First-principles data

Within r2SCAN+U, rhombohedral LaCrF6 (R-3m) is found to have a total spin moment per formula unit of 3.00 μB.